When AlO₅SSbZn₂ (P1) is calculated with r²SCAN, the lowest ω_opt(Γ) (< 0 if imaginary) is 74.90 cm-1, the average high-frequency dielectric constant is 4.709 and the zero-frequency electronic refractive index (directional average) is 2.170.

We ran GGA-PBEsol on Cu₄InZr (F-43m) and found that its lowest ω_opt(Γ) (< 0 if imaginary) is 101.1 cm-1.